Bi2IrO6 (Pc, No. 7) by r²SCAN → rms displacement of Bi along the a axis at 298 K 0.085 Å, b-axis RMS displacement of Bi at 298 K 0.077 Å, u_rms of Bi along c at 298 K 0.084 Å, rms displacement of Ir along the a axis at 298 K 0.063 Å, b-axis RMS displacement of Ir at 298 K 0.053 Å, u_rms of Ir along c at 298 K 0.056 Å
CaLaNi2Sb2 (P63/mmc) by r²SCAN → ħω_p 3.24 eV, root-mean-square Fermi velocity 4.56 ×10⁵ m/s, ρλ 23.7 ×10⁻¹⁶ Ω m², lowest Drude plasma frequency 1.26 eV, maximum plasma frequency 3.86 eV, figure of merit ρλ along the optimal transport axis 17.7 ×10⁻¹⁶ Ω m²
Y2Fe3Al (R-3m, No. 166) by optPBE-vdW → ΔH_f -0.22 eV per atom
Pm-3m KTaO3(110)/P4_2/mnm GeO2(110) by r²SCAN+rVV10 with HSE06 band edges → band offset VBM(KTaO3) − VBM(GeO2) 0.16 eV, band offset CBM(KTaO3) − CBM(GeO2) -0.16 eV
CV2 (P-3m1, No. 164), uniaxially strained by +3% along [0001] by HSE → theoretical band gap 0.00 eV; vs expt.: unstrained VC0.5 (alloy, orthorhombic, Pbcn): band gap = 0 eV (a metal, no gap)
Heusler Pd2TiAl (Fm-3m) by r²SCAN → mean Pd Bader volume 21.0 Å³, mean Ti Bader volume 9.7 Å³, mean Al Bader volume 8.3 Å³
Ca6TiO8 (Fm-3m, No. 225), T = 600 K by r²SCAN → phononic part of the thermal conductivity 4.0 W m⁻¹ K⁻¹, isotopically pure κ_ph 4.0 W m⁻¹ K⁻¹, lattice thermal conductivity κ_L for 100 nm grains 3.1 W m⁻¹ K⁻¹, thermal diffusivity of the lattice 1.4 mm²/s, constant-volume volumetric heat capacity ρc_v 2.82 MJ/(m³ K), anharmonic phonon line width in % of frequency (heat-capacity-weighted average) 5.0
Gd5Ru19P12 (P-62m, No. 189) by r²SCAN → second-order elastic constant C11 340 GPa, second-order elastic constant C12 191 GPa, second-order elastic constant C13 153 GPa, second-order elastic constant C33 317 GPa, second-order elastic constant C44 123 GPa
film of P6_3/mmc MoTe2(0001) on P4_2/nmc HfO2(001), coincidence cell 2 by r²SCAN+rVV10 → interfacial work of separation 0.339 J m⁻², shortest nearest-neighbor distance across the interface 3.31 Å, interface dipole (ID) -0.188 eV
BaMgVF7 (P2_1/c, No. 14) by r²SCAN+U → electric field gradient (EFG) V_zz at barium nuclei -5.07 ×10²¹ V/m², asymmetry parameter η of the Ba EFG tensor 0.79, size of the Ba NMR quadrupolar coupling C_Q 29.0 MHz, Ba NQR frequency ν_NQR (highest line) 15.9 MHz, electric field gradient (EFG) V_zz at magnesium nuclei -1.06 ×10²¹ V/m², asymmetry parameter η of the Mg EFG tensor 0.87
BiAs (Fm-3m, No. 225) by r²SCAN+rVV10 → R(450 nm) 94 %, R(550 nm) 94 %, R(633 nm) 93 %, R(650 nm) 93 %
NbZn2Ga (P4/mmm, No. 123) by HSE → mean atomic volume 15.2 Å^3/atom
AgTa4S8 (Pm, No. 6) by r²SCAN+rVV10 → electric field gradient (EFG) V_zz at silver nuclei -11.0 ×10²¹ V/m², asymmetry parameter η of the Ag EFG tensor 0.17
CsPaH2Cl8 (P-1, No. 2) by r²SCAN+rVV10 → K_0 12 GPa
MgSnN2 (I-42d, No. 122), T = 300 K by r²SCAN → third-order anharmonic force in classically sampled thermal configurations as a percent of the harmonic force 16, 4ph percentage of the scattering rate of heat-carrying modes 3, percentage contribution of tunneling to thermal conductivity 0.00
ScAg2Al (P6_3/mmc, No. 194) by r²SCAN → interband contribution to ε_2 at 3 eV 10, interband contribution to ε_2 at 5 eV 8.2
Pca2_1 PtGeSe(010)/F-43m NbRuSb(100) by r²SCAN+rVV10 with HSE06 band edges → band offset VBM(PtGeSe) − VBM(NbRuSb) -0.01 eV, band offset CBM(PtGeSe) − CBM(NbRuSb) -0.10 eV
CrIr3 (P6_3/mmc, No. 194), +2.25% strain along [0001], no Poisson relaxation by MVS → net magnetic moment μ 0.33 Bohr magnetons per atom
NbCr5Mo6 (Immm, No. 71) by r²SCAN+rVV10 → DOS within ~0.4 eV of E_F 0.583 states/eV per atom
YPSe2S2 (P-1, No. 2) by r²SCAN+rVV10 shifted to the HSE06 gap → refractive index at 31° from [001] at a wavelength of 589 nm 2.44, n(589 nm) at 23° from the b axis 2.50, 589 nm refractive index along an indicatrix axis inclined at 17° to a 2.66
SrCaMnTe3 (Cmcm, No. 63) by r²SCAN + spin-orbit coupling → magnetic anisotropy constant K 0.17 MJ/m³, magnetic anisotropy ΔE 0.21 meV per magnetic atom
Ba3SrSb2O9 (P-1) by r²SCAN shifted to the HSE06 gap → n(589 nm) at 47° from the b axis 1.88, 589 nm refractive index along an indicatrix axis inclined at 4° to a 1.88, refractive index at 39° from [001] at a wavelength of 589 nm 1.89
ScRuRhSb (F-43m, No. 216) by r²SCAN → second-order elastic constant C11 227 GPa, second-order elastic constant C12 156 GPa, second-order elastic constant C44 86.8 GPa
BaAuH2 (P2_1/c, No. 14) by r²SCAN → electric field gradient (EFG) V_zz at barium nuclei -4.28 ×10²¹ V/m², asymmetry parameter η of the Ba EFG tensor 0.82, size of the Ba NMR quadrupolar coupling C_Q 24.4 MHz, Ba NQR frequency ν_NQR (highest line) 13.5 MHz
MnSc2TeO8 (Cmmm, No. 65) by r²SCAN+U shifted to the HSE06 gap → long-wavelength limit of the optical refractive index n_∞ 2.16, high-frequency relative permittivity 4.68, real refractive index (589 nm) 2.26, long-wavelength birefringence 0.273, refractive-index anisotropy at 589 nm 0.320, optical absorption edge at 1 μm⁻¹ (direct transitions only) 2.74 eV
Ag3HfTe4 (P-43m, No. 215) by r²SCAN+rVV10 → interband contribution to ε_2 at 0.5 eV 11, interband contribution to ε_2 at 0.75 eV 3.5, interband contribution to ε_2 at 1 eV 4.6, interband contribution to ε_2 at 1.25 eV 2.6, interband contribution to ε_2 at 1.5 eV 1.4, interband contribution to ε_2 at 2 eV 0.26
K2Au(HF2)F4 (P-1, No. 2) by r²SCAN → fluorine 2p occupation number per atom 5.6, centroid of the occupied F 2p PDOS (E_VBM = 0) -2.07 eV
beta-Ga2O3 (C2/m), Al on Ga's site next to Zn on Ga's site by r²SCAN → pair binding energy for Al_Ga[0] + Zn_Ga[1+] ⇌ (Al_Ga–Zn_Ga)[1+] (positive means attraction) 0.04 eV, pair binding energy for Al_Ga[0] + Zn_Ga[0] ⇌ (Al_Ga–Zn_Ga)[0] (positive means attraction) 0.03 eV, pair binding energy for Al_Ga[0] + Zn_Ga[1−] ⇌ (Al_Ga–Zn_Ga)[1−] (positive means attraction) 0.03 eV
Mg4Pd2Sn3 (C2/m, No. 12) by r²SCAN → ħω_p 5.15 eV, root-mean-square Fermi velocity 7.67 ×10⁵ m/s, ρλ 15.1 ×10⁻¹⁶ Ω m², lowest Drude plasma frequency 4.86 eV, maximum plasma frequency 5.46 eV, figure of merit ρλ along the optimal transport axis 13.7 ×10⁻¹⁶ Ω m²
ZnGaAlO4 (Imma, No. 74), neutral oxygen-site vacancy (V_O), under O-rich conditions, 8i site with fractional coordinates 0.23, 0.25, 0.02 by r²SCAN → E_f 5.52 eV
Tl2MnZr2Te6 (C2/m, No. 12) by r²SCAN+rVV10 shifted to the HSE06 gap → theoretical onset energy in excess of the band gap E_g 0.41 eV, optical absorption edge at 10 μm⁻¹ (direct transitions only) 1.26 eV, coefficient of direct absorption for 589 nm light 31 per μm, ideal solar cell efficiency η (thickness L = 0.5 μm, direct absorption) 16.1 %
Tl3U2PuTe6 (C2/m, No. 12) by r²SCAN+rVV10 → DOS effective mass m_d* of the conduction band 6.9 m_0, N_C (300 K) 4.5e+20 cm^-3, energy of the next same-spin conduction band above the lowest conduction band 0.04 eV, m_h* 1.0 m_0, density of states effective mass of holes 3.5 m_0, VB effective density of states at 300 K 1.6e+20 cm^-3